We ran HSEsol on diopside (calcium magnesium metasilicate) and found that its calculated direct gap E$_{g}$^dir is 7.03 eV. When tetragonal KCaSb (P4/nmm) is calculated with rVV10, the wavenumber of the lowest-lying optical phonon at the Brillouin zone centre (negative if imaginary) is 52.24 1/cm. When monoclinic HfZr$_{5}$C$_{6}$ (C2/m) is calculated with r2SCAN meta-GGA, the shear modulus μ is 175 GPa, the modulus of elasticity is 419 GPa, the Poisson's ratio is 0.20, the mass per unit volume is 7.54 g/cm^3, the B is 233 GPa and the universal anisotropy index (5G_V/G$_{R}$ + K$_{V}$/K$_{R}$ − 6) is 0.01. When Ba5Ga4Te4S7 (Imm2) is calculated with r²SCAN+rVV10, the elastic modulus c$_{44}$ is 9.7 GPa, the elastic modulus c$_{55}$ is 21.0 GPa and the elastic modulus c$_{66}$ is 30.4 GPa. We ran r2SCAN meta-GGA on tetragonal LaAg$_{4}$Zn$_{8}$ (I4/mmm) and found that its absorption cross section per unit volume of a small sphere in water from 400 to 700 nm is 22 μm²/μm³ and its absorption cross section per unit volume of a small sphere in water from 700 to 1350 nm is 3.0 μm²/μm³. When monoclinic Rb$_{2}$MgBr$_{4}$ (P2$_{1}$/m) is calculated with r²SCAN+rVV10, the hull distance is 23 meV atom⁻¹, the cohesive energy (E$_{coh}$) is 3.21 eV atom⁻¹ and the mass per unit volume is 3.44 g/cm^3. When monoclinic Na$_{2}$VO$_{3}$ (C2/c) (temperature: 300) is calculated with Boltzmann equation in r²SCAN (remark: without scattering by spins), the directionally averaged lattice thermal conductivity κ$_{L}$ at 300 K from the r2SCAN phonon BTE is 3.87 W m-1 K-1, the lowest directional κ$_{L}$ at 300 K (r2SCAN) is 3.34 W m-1 K-1 and the ratio of the largest to the smallest principal lattice thermal conductivity at 300 K calculated with r2SCAN is 1.32. We ran r2SCAN meta-GGA on tetragonal Ni$_{3}$CuZn$_{4}$ (I4/mmm) and found that its formation energy per atom is -0.21 eV atom⁻¹.